According to r2SCAN+rVV10, a stack of two SiH monolayers (remark: this method failed a lab check: normal stiffness) has a normal stiffness of 22.6 GPa/nm.